Simulation summary

1. ScNi4Pt (F-43m): r²SCAN slope of ln(magnetic moment) vs. ln(volume) 1.31, inverse volume compressibility 193 GPa
2. Nb6InSn (Pm-3): r²SCAN slope of ln(magnetic moment) vs. ln(volume) 6.31, inverse volume compressibility 165 GPa
3. GaIrCoZr (F-43m, no. 216): r²SCAN slope of ln(magnetic moment) vs. ln(volume) 1.08, inverse volume compressibility 187 GPa
4. CuPd2Ba6 (C2/m, no. 12): r2SCAN+rVV10 slope of ln(magnetic moment) vs. ln(volume) -1.15, inverse volume compressibility 11.9 GPa